Simulation summary

formula & symmetry & functional & C$_{abs}$/V of a small sphere in water (400–700 nm) [μm²/μm³] & C$_{abs}$/V of a small sphere in water (700–1350 nm) [μm²/μm³] \\
\hline
RhPtIn & P6$_{3}$/mmc & DFT-r2SCAN & 19 & 4.8 \\